Simulation summary

formula  space group  method  result
Pt3LaB  Imma, orthorhombic  r²SCAN  number of electrons in occupied 5d states per La atom 2.0; barycentre of the filled part of the La 5d band referenced to the Fermi energy -3.04 eV; number of electrons in occupied 4f states per La atom 0.2; barycentre of the filled part of the La 4f band referenced to the Fermi energy -2.51 eV; number of electrons in occupied 5d states per Pt atom 8.9; barycentre of the filled part of the Pt 5d band referenced to the Fermi energy -3.80 eV
CoCaSi3  I4mm, tetragonal  r²SCAN  number of electrons in occupied 3d states per Co atom 8.1; barycentre of the filled part of the Co 3d band referenced to the Fermi energy -1.94 eV; number of electrons in occupied 3p states per Si atom 3.0; barycentre of the filled part of the Si 3p band referenced to the Fermi energy -3.74 eV
Ni12NbTi3  P4/mmm, tetragonal  r²SCAN  number of electrons in occupied 3d states per Ti atom 2.9; barycentre of the filled part of the Ti 3d band referenced to the Fermi energy -3.45 eV; number of electrons in occupied 4d states per Nb atom 4.4; barycentre of the filled part of the Nb 4d band referenced to the Fermi energy -4.05 eV; number of electrons in occupied 3d states per Ni atom 8.8; barycentre of the filled part of the Ni 3d band referenced to the Fermi energy -2.88 eV
TaZr2  C2/m, monoclinic  r²SCAN  number of electrons in occupied 4d states per Zr atom 3.1; barycentre of the filled part of the Zr 4d band referenced to the Fermi energy -1.51 eV; number of electrons in occupied 5d states per Ta atom 4.0; barycentre of the filled part of the Ta 5d band referenced to the Fermi energy -1.66 eV
Ga2Sc6ON  Fm-3m, cubic  r²SCAN  number of electrons in occupied 2p states per O atom 4.9; barycentre of the filled part of the O 2p band referenced to the Fermi energy -7.22 eV; number of electrons in occupied 2p states per N atom 4.2; barycentre of the filled part of the N 2p band referenced to the Fermi energy -4.89 eV
BiZnPd14  P4/mmm, tetragonal  r²SCAN  number of electrons in occupied 4d states per Pd atom 9.3; barycentre of the filled part of the Pd 4d band referenced to the Fermi energy -2.48 eV; number of electrons in occupied 3d states per Zn atom 10; barycentre of the filled part of the Zn 3d band referenced to the Fermi energy -6.94 eV; number of electrons in occupied 6s states per Bi atom 1.6; barycentre of the filled part of the Bi 6s band referenced to the Fermi energy -11.74 eV
Pd5Ti6Sb  Cmmm, orthorhombic  r²SCAN  number of electrons in occupied 3d states per Ti atom 2.9; barycentre of the filled part of the Ti 3d band referenced to the Fermi energy -1.75 eV; number of electrons in occupied 4d states per Pd atom 9.2; barycentre of the filled part of the Pd 4d band referenced to the Fermi energy -3.74 eV; number of electrons in occupied 5s states per Sb atom 1.5; barycentre of the filled part of the Sb 5s band referenced to the Fermi energy -10.62 eV
Pt3PdV2  Cmmm, orthorhombic  r²SCAN  number of electrons in occupied 3d states per V atom 3.8; barycentre of the filled part of the V 3d band referenced to the Fermi energy -2.14 eV; number of electrons in occupied 4d states per Pd atom 9.2; barycentre of the filled part of the Pd 4d band referenced to the Fermi energy -3.53 eV; number of electrons in occupied 5d states per Pt atom 8.9; barycentre of the filled part of the Pt 5d band referenced to the Fermi energy -4.02 eV
Ni3YP2  C2/m, monoclinic  r²SCAN  number of electrons in occupied 4d states per Y atom 2.4; barycentre of the filled part of the Y 4d band referenced to the Fermi energy -3.53 eV; number of electrons in occupied 3d states per Ni atom 8.9; barycentre of the filled part of the Ni 3d band referenced to the Fermi energy -2.35 eV; number of electrons in occupied 3p states per P atom 3.8; barycentre of the filled part of the P 3p band referenced to the Fermi energy -4.98 eV
Hf2CoIr2CuGa2  P-4m2  r²SCAN  number of electrons in occupied 3d states per Cu atom 9.7; barycentre of the filled part of the Cu 3d band referenced to the Fermi energy -3.56 eV; number of electrons in occupied 4s states per Ga atom 1.1; barycentre of the filled part of the Ga 4s band referenced to the Fermi energy -7.65 eV; number of electrons in occupied 4p states per Ga atom 2.5; barycentre of the filled part of the Ga 4p band referenced to the Fermi energy -3.86 eV
Sm3NaSiS7  P63, hexagonal  r²SCAN  number of electrons in occupied 5d states per Sm atom 1.8; number of electrons in occupied 3p states per Si atom 2.2; number of electrons in occupied 3p states per S atom 4.8; centre of gravity of the occupied S 3p states with respect to the top of the valence band -2.03 eV
Sr2CoRuO6  C2/m  r²SCAN+U  number of electrons in occupied 3d states per Co atom 6.8; centre of gravity of the occupied Co 3d states with respect to the top of the valence band -5.36 eV; number of electrons in occupied 4d states per Ru atom 5.6; centre of gravity of the occupied Ru 4d states with respect to the top of the valence band -4.47 eV; number of electrons in occupied 2p states per O atom 5.1; centre of gravity of the occupied O 2p states with respect to the top of the valence band -3.05 eV